Simulation summary

[r2SCAN] Sc4GaSnO (Cmcm): unit cell volume (Z = 4) = 544.0 Å³
[r2SCAN+rVV10] Li4Zn2InSbS8 (C2): unit cell volume = 679.0 Å³, number of atoms in the cell = 32, volume per atom = 21.22 Å³
[HSE06] MgZnO2 (P3m1): unit cell volume = 47.48 Å³, number of atoms in the cell = 4
[r2SCAN+rVV10] B2O2S (Cm): cell volume V = 448.2 Å³, number of formula units Z = 6
[PET-OMAD-S (machine-learned potential)] HfMo3N4 (P-3m1): cell volume (Z = 1) = 81.71 Å³
[r2SCAN] Ba6Mg7H26 (Immm): unit cell volume = 1025 Å³, number of formula units Z = 2
[PET-MAD-S 1.6 (machine-learned potential)] Ti3Nb3C2As2 (Cm): unit cell volume (20 atoms) = 283.2 Å³
[r2SCAN+rVV10] Cu5SeS4 (C2/m): conventional cell volume (120 atoms) = 2051 Å³, volume per atom = 17.09 Å³
[PBEsol] YTi3N4 (Pm-3m): volume of the conventional unit cell (Z = 1) = 84.54 Å³
[HSE06] hexagonal nickel(II) sulfide: cell volume V (4 atoms) = 52.03 Å³
[r2SCAN] K4Ba3PaO8 (C2/m): volume of the unit cell (Z = 2) = 632.0 Å³, volume per atom = 19.75 Å³
[PBE] KInSn2S6 (P-31m): volume of the unit cell (10 atoms) = 289.3 Å³, volume per atom = 28.93 Å³
[r2SCAN+D4] AgPS3 (C2/m): unit cell volume (Z = 4) = 423.6 Å³
[r2SCAN] La2NiS (Cmcm): unit cell volume = 396.6 Å³, number of formula units Z = 4
[SevenNet-0 (machine-learned potential)] Pb2HfTiO6 (Amm2): unit cell volume (20 atoms) = 278.9 Å³
[r2SCAN+D4] SiH2Se (P2_1/c): cell volume = 263.0 Å³, number of formula units Z = 4, volume per atom = 16.44 Å³